{"formula": "α-Al2O3", "sg": "R-3c", "case": "C–Ga defect pair (C(Al)–Ga(Al))", "xc": "r²SCAN", "remark": "C_Al–Ga_Al(-1) has rearranged away from the named sites", "complex binding energy (positive means attraction) for (C(Al)–Ga(Al))^-1 formed from C(Al)^-1 + Ga(Al)^0 [eV]": 0.41}